Calculated properties

orthorhombic Ca₂Au₃Sn in Fmmm was studied in r2SCAN, where its unit cell volume (48 atoms) equals 1121 Å³.
Within PBEsol, tetragonal RhPd₅ in P4/mmm is found to have a unit cell volume (Z = 1) of 86.27 Å³.
cubic Cr₆AlSi in Pm3̄ was studied in r2SCAN, where its volume of the unit cell equals 99.20 Å³ and its number of atoms in the cell equals 8.
Within r2SCAN+U, monoclinic KNaBaCu₄O₈ in P2₁/m is found to have a unit-cell volume (Z = 4) of 903.6 Å³.
beta-Ca2SiO4 in P21/c was studied in r2SCAN, where its unit-cell volume equals 343.3 Å³, its number of formula units Z equals 4 and its volume per atom equals 12.26 Å³.
Within r2SCAN+rVV10, monoclinic Th₄GeSe₂S in P2/m is found to have a unit cell volume (Z = 1) of 207.2 Å³.
orthorhombic Mg₂BeS₃ in Cmc2₁ was studied in HSE06, where its unit cell volume equals 468.2 Å³, its number of formula units Z equals 4 and its volume per atom equals 19.51 Å³.
monoclinic Cu₂InAlO₄ in P2/m was studied in LDA, where its cell volume equals 91.92 Å³ and its number of formula units Z equals 1.
Within PET-MAD-S 1.6+D3(BJ) (machine-learned potential), orthorhombic Sn₂SiGeO₈ in Pmmm is found to have a unit cell volume of 124.1 Å³ and a number of formula units Z of 1.
monoclinic Zn₃SSeTe in Cm was studied in CHGNet 0.3.0 (machine-learned potential), where its unit cell volume (12 atoms) equals 293.1 Å³.
Within AM05, Ba2Sr2SeTe3 in Cmmm is found to have a unit cell volume of 609.6 Å³ and a number of formula units Z of 2.
cubic LiCu₃ in Pm3̄m was studied in PBEsol, where its unit-cell volume (Z = 1) equals 45.78 Å³.
tetragonal KCuO in I4/mmm was studied in r2SCAN+U+rVV10, where its volume of the unit cell (Z = 8) equals 458.9 Å³.
rhombohedral CaCu₄As₂ in R3̄m was studied in r2SCAN, where its conventional cell volume (hexagonal axes, 21 atoms) equals 332.8 Å³ and its volume per atom equals 15.85 Å³.
beta-SrSi2 in I41/amd was studied in r2SCAN, where its conventional cell volume equals 272.4 Å³ and its number of atoms in the cell equals 12.
Within PBEsol, Cu2CdMnCl6 in R3 is found to have a unit-cell volume (hexagonal axes, 30 atoms) of 659.2 Å³.